| Crystal | Space group | Method | Remark | Bulk over shear modulus | Longitudinal sound speed [km/s] | Transverse sound speed [km/s] | Mean sound speed [km/s] | Debye temperature [K] | Minimum lattice thermal conductivity [W/(m K)] |
|---|---|---|---|---|---|---|---|---|---|
| Mn₄P₆ON₁₂ | I4̄3m | r2SCAN meta-GGA | - | 2.14 | 8.42 | 4.52 | 5.04 | 661 | 1.9 |
| Ba2ZnGa | P21/m | r2SCAN meta-GGA | metallic, and in good metals electrons carry most of the heat | 1.91 | 2.90 | 1.61 | 1.79 | 164 | 0.32 |
| Ba₂Au₃Sn₄Sb | P4̄m2 | r2SCAN meta-GGA | metallic, and in good metals electrons carry most of the heat | 2.94 | 3.12 | 1.51 | 1.70 | 167 | 0.37 |
| Ba₂In₂Sn₃ | C2/m | r2SCAN meta-GGA | metallic, and in good metals electrons carry most of the heat | 1.85 | 3.16 | 1.77 | 1.97 | 184 | 0.37 |
| Nd₂Ni₁₂P₇ | P6̄ | r2SCAN meta-GGA | metallic, and in good metals electrons carry most of the heat | 2.26 | 6.07 | 3.20 | 3.58 | 458 | 1.3 |
| Gd₂Pd₂Cd | P4/mbm | r2SCAN meta-GGA | metallic, and in good metals electrons carry most of the heat | 2.90 | 3.62 | 1.76 | 1.98 | 209 | 0.50 |
| CuAuAl₂Se₄ | I4̄2m | r2SCAN meta-GGA | - | 3.88 | 4.06 | 1.78 | 2.01 | 211 | 0.53 |
| Zr₂VTe₄ | C2/m | r2SCAN+rVV10 | metallic, and in good metals electrons carry most of the heat | 1.47 | 4.02 | 2.40 | 2.66 | 267 | 0.56 |
| Zr₂CoAl₃ | R3̄m | r2SCAN meta-GGA | metallic, and in good metals electrons carry most of the heat | 1.30 | 6.88 | 4.24 | 4.68 | 545 | 1.3 |
| Tl₃Co(NO₂)₆ | Fm3̄ | r2SCAN+U | - | 2.47 | 2.87 | 1.47 | 1.65 | 204 | 0.56 |
| Y₂CuFeO₆ | P2₁/c | r2SCAN+U | - | 2.17 | 7.19 | 3.84 | 4.29 | 574 | 1.7 |
| Ag₂Mn₃V₃O₁₂ | C2/c | r2SCAN+U | - | 3.69 | 5.41 | 2.41 | 2.72 | 350 | 1.1 |
| Sc₄IrGa₃ | Pmm2 | r2SCAN meta-GGA | metallic, and in good metals electrons carry most of the heat | 2.13 | 4.82 | 2.59 | 2.89 | 323 | 0.78 |
| α-MnMoO4-type CrVO4 | C2/m | r2SCAN+U | - | 2.57 | 7.93 | 4.01 | 4.50 | 589 | 1.7 |
| AuSb₂Xe₂F₁₂ | P1̄ | r2SCAN+rVV10 | - | 1.87 | 2.35 | 1.31 | 1.46 | 167 | 0.41 |
| NiGeTaO₆ | P4₂nm | r2SCAN+U | - | 2.12 | 6.79 | 3.65 | 4.08 | 559 | 1.7 |
| Y₂NiRh | P2₁/m | r2SCAN meta-GGA | metallic, and in good metals electrons carry most of the heat | 3.01 | 4.36 | 2.09 | 2.35 | 255 | 0.63 |
| Mg2ScCr3Se8 | R-3m | r2SCAN meta-GGA | - | 2.58 | 4.74 | 2.40 | 2.69 | 282 | 0.66 |
| RhSbTe4 | P2/m | r2SCAN+rVV10 | metallic, and in good metals electrons carry most of the heat | 2.15 | 3.34 | 1.79 | 2.00 | 198 | 0.43 |
| Hf₃CoAl₃Si₂ | P6̄2m | r2SCAN meta-GGA | metallic, and in good metals electrons carry most of the heat | 1.69 | 5.50 | 3.16 | 3.51 | 415 | 1.0 |
| C₇H₁₁NO₈Sr | P1̄ | r2SCAN+rVV10 | - | 2.51 | 4.84 | 2.47 | 2.76 | 394 | 1.2 |
| Sc₃CoZn₂ | P4/mmm | r2SCAN meta-GGA | metallic, and in good metals electrons carry most of the heat | 1.67 | 5.52 | 3.19 | 3.54 | 406 | 0.98 |
| La₆RuIrPt₂ | R3 | r2SCAN meta-GGA | metallic, and in good metals electrons carry most of the heat | 2.74 | 2.92 | 1.45 | 1.63 | 155 | 0.33 |